Calculated properties

r2SCAN+rVV10 run on 2H-VTe2 (space group P63/mmc) finished: 3d-projected electron count per V site in the occupied bands = 3.9, centre of gravity of the occupied V 3d states with respect to the Fermi energy = -1.79 eV, 5s-projected electron count per Te site in the occupied bands = 1.9, centre of gravity of the occupied Te 5s states with respect to the Fermi energy = -11.28 eV, 5p-projected electron count per Te site in the occupied bands = 4.3, centre of gravity of the occupied Te 5p states with respect to the Fermi energy = -2.94 eV
DFT (PBEsol) run on BeCu2PbSe4 (space group I-42m) finished: C33 = 78.31 GPa, C44 = 29.88 GPa, Poisson's ratio νH in the Hill approximation = 0.353, polycrystalline longitudinal sound velocity = 3.847 km s⁻¹, shear sound speed (polycrystalline) = 1.833 km s⁻¹, elastic Debye temperature θD = 220.0 K
PET-OMat-S (machine-learned potential) run on Ga2SSe2 (space group I41md) finished: lowest zone-center optical phonon frequency (negative if imaginary) = 59.69 cm^-1, average κL at 300 K = 2.208 W m-1 K-1, in-plane (⊥ c) lattice thermal conductivity at 300 K = 2.441 W m-1 K-1, c-axis lattice thermal conductivity at 300 K = 1.741 W m-1 K-1, isotropic average of the lattice thermal conductivity tensor at 300 K in the absence of isotopic disorder = 2.225 W m-1 K-1
r2SCAN meta-GGA run on ScMg2In5 intermetallic (space group I4/mmm) finished: mean Bader basin volume V_Bader of Sc = 13.6 Å^3, mean Bader basin volume V_Bader of Mg = 8.9 Å^3, mean Bader basin volume V_Bader of In = 31.0 Å^3